crystal, symmetry, theory, result
In5GaAs2Sb4, Pm, PET-OMAD-S (machine-learned potential), heat of formation -0.01 eV/atom
MoFe2Rh5, "I4/mmm, #139", r2SCAN + SOC, anisotropy constant K -1.13 MJ/m³; magnetic anisotropy energy (MAE) -0.38 meV per magnetic atom